Simulation summary

Rb2PdF2I2 in Pmm2
functional: optB88-vdW
unit cell volume: 215.2 Å³
number of formula units Z: 1

BaPb₂TeO₆ in R-3
functional: r²SCANh
unit cell volume (hexagonal axes): 497.1 Å³
number of atoms in the cell: 30
volume per atom: 16.57 Å³

SrBaSb in I4/mmm
functional: PET-MAD-S 1.6 (machine-learned potential)
unit cell volume: 472.9 Å³
number of formula units Z: 4
volume per atom: 39.41 Å³

Ni3Sn-type Ti₃In
functional: r²SCAN
unit cell volume: 143.8 Å³
number of formula units Z: 2

Ti₂Al₃C₄ in P6₃/mmc
functional: LDA
unit cell volume (18 atoms): 184.7 Å³

ReZn in Pm-3m
functional: GGA-PBE
unit cell volume: 28.21 Å³
number of atoms in the cell: 2

K₂GeI₄ in I4/mmm
functional: GGA-PBEsol
unit cell volume (14 atoms): 582.1 Å³

Sc₆Ga₂N in Fm-3m
functional: PET-MAD-S 1.6 (machine-learned potential)
unit cell volume (36 atoms): 677.5 Å³
volume per atom: 18.82 Å³